Within r2SCAN meta-GGA, ScCrRh$_{4}$Ga$_{2}$ (P4/mmm, tetragonal) is found to have a mean Bader basin volume (Sc) of 9.2 Å³, a mean Bader basin volume (Cr) of 9.9 Å³, a mean Bader basin volume (Rh) of 17.6 Å³ and a mean Bader basin volume (Ga) of 12.1 Å³.
Within r²SCAN+rVV10, amorphous Al60La34Ta6 oxide (remark: a learned potential made the glass) is found to have a harmonic heat capacity (500 K) of 0.558 J/(g K) and a harmonic heat capacity (600 K) of 0.581 J/(g K).
ScAlIrO$_{6}$ (P$\bar{3}$1c, trigonal) was studied in r2SCAN meta-GGA, where its mean on site force constant (Sc) equals 166 N/m, its mean on site force constant (Al) equals 288 N/m, its mean on site force constant (Ir) equals 794 N/m and its mean on site force constant (O) equals 241 N/m.
Within HSE06 hybrid DFT, CsKHgF6 (P3m1) is found to have a volume of 19 Å³ per atom.
When FePt (tetraferroplatinum, tetragonal, P4/mmm) is measured, the density is 15.16 g/cm³. FePt (iron platinum) (Pmma, orthorhombic) was studied in r2SCAN meta-GGA, where its lattice constant a equals 4.330 Å, its lattice constant b equals 2.730 Å, its lattice constant c equals 4.692 Å, its density equals 15.03 g/cm³ and its mean distance to the nearest neighbour equals 2.639 Å.
A Sn vacancy defect (VSn) in ordered SnTe$_{0.5}$S$_{1.5}$ (C2/m, monoclinic) (Wyckoff position 4i (0.25, 0, 0.5), at the chemical potential limit that most favours the defect) was studied in r²SCAN+rVV10 with HSE06 band edges, where its formation energy with Fermi level at valence band top (charge +4) equals 1.36 eV, its formation energy with Fermi level at valence band top (charge +3) equals 1.27 eV, its formation energy with Fermi level at valence band top (charge +2) equals 0.49 eV, its formation energy with Fermi level at valence band top (charge +1) equals 1.09 eV, its formation energy with Fermi level at valence band top (charge 0) equals 2.04 eV and its formation energy with Fermi level at valence band top (charge -1) equals 3.36 eV.
Within r2SCAN meta-GGA, HgRuF$_{6}$ (P$\bar{1}$, triclinic) is found to have a formation energy of -1.8 eV per atom.
Within HSE06 hybrid DFT, MgTi$_{11}$O$_{20}$ (Cm, monoclinic) is found to have a computed band gap of 1.5 eV.
Within r2SCAN meta-GGA, V$_{2}$Co$_{3}$Ga$_{2}$ (R$\bar{3}$m, rhombohedral) is found to have a nearest neighbours (V–Co) of 2.33 Å and a nearest neighbours (Co–Ga) of 2.49 Å.
C$_{3}$H$_{4}$I$_{2}$O$_{2}$ (P2$_{1}$/c, monoclinic) (at 0.5 GPa) was studied in rVV10, where its computed smallest direct gap equals 2.376 eV.
NbRhGe (Pnma) was studied in r²SCAN + SOC (remark: The undoped crystal's own electrons and holes change the coefficient by 10 μV/K or more up to 10²¹ per cm³ at 300 K, up to 10²¹ at 600 K and up to 10²¹ at 900 K, and the second set's often at heavier doping and lower temperature too. Those values hang on the overlap, and on giving electrons and holes the same relaxation time. HSE06 gives these bands no gap), where its undoped Seebeck coefficient with scattering by density of states (300 K) equals -7 μV/K, its undoped Seebeck coefficient with scattering by density of states (600 K) equals -16 μV/K and its undoped Seebeck coefficient with scattering by density of states (900 K) equals -13 μV/K.
NaCu$_{9}$ (P4/nmm, tetragonal) was studied in r2SCAN meta-GGA, where its computed band gap equals 0.0 eV.